Simulation summary

tetragonal Mo<sub>2</sub>Rh<sub>9</sub>Pd in P4/mmm, no. 123
functional: r2SCAN meta-GGA
interband ε2 (0.5 eV): 107
interband ε2 (0.75 eV): 117
interband ε2 (1 eV): 99
interband ε2 (1.25 eV): 83
interband ε2 (1.5 eV): 75
interband ε2 (2 eV): 44

cubic MgCu<sub>7</sub> in Fm-3m, no. 225
functional: r2SCAN meta-GGA
interband ε2 (3 eV): 6.3
interband ε2 (5 eV): 6.5

tetragonal Ba<sub>2</sub>Ag<sub>4</sub>Ga<sub>3</sub>Ge in P-4m2, no. 115
functional: r2SCAN meta-GGA
interband ε2 (3 eV): 5.3
interband ε2 (5 eV): 5.4

orthorhombic MnPd<sub>4</sub>Pt in Cmmm, no. 65
functional: r2SCAN meta-GGA
interband ε2 (3 eV): 13
interband ε2 (5 eV): 5.1

tetragonal BaYGa in P4/nmm, no. 129
functional: r2SCAN meta-GGA
interband ε2 (3 eV): 9.8
interband ε2 (5 eV): 4.8

orthorhombic YPtAl<sub>2</sub> in Cmcm, no. 63
functional: r2SCAN meta-GGA
interband ε2 (0.5 eV): 27
interband ε2 (0.75 eV): 27
interband ε2 (1 eV): 21
interband ε2 (1.25 eV): 15
interband ε2 (1.5 eV): 18
interband ε2 (2 eV): 23

orthorhombic PtCu<sub>5</sub>Zn<sub>6</sub> in Cmmm, no. 65
functional: r2SCAN meta-GGA
interband ε2 (0.5 eV): 127
interband ε2 (0.75 eV): 44
interband ε2 (1 eV): 18
interband ε2 (1.25 eV): 8.8
interband ε2 (1.5 eV): 5.1
interband ε2 (2 eV): 2.8

CuPd2S4 in Fd-3m
functional: r2SCAN meta-GGA
interband ε2 (0.5 eV): 28
interband ε2 (0.75 eV): 8.8
interband ε2 (1 eV): 9.6
interband ε2 (1.25 eV): 14
interband ε2 (1.5 eV): 21
interband ε2 (2 eV): 26